| Compound | Symmetry | Method | Result |
|---|---|---|---|
| Ge1 O3 Sn1 | Amm2 | DFT-PBEsol | conventional cell volume 132.4 Å³; number of formula units Z 2 |
| K1 S4 Sn2 | Cm | DFT-PBEsol | conventional cell volume 803.2 Å³; number of formula units Z 4 |
| HfZrO4 | P4/mmm | MACE-MPA-0 (machine-learned potential) | conventional cell volume (6 atoms) 66.97 Å³ |
| Ag2 Cd1 S4 Sn1 | Pmn2_1 | PET-OMAD-S (machine-learned potential) | conventional cell volume 380.4 Å³; number of formula units Z 2 |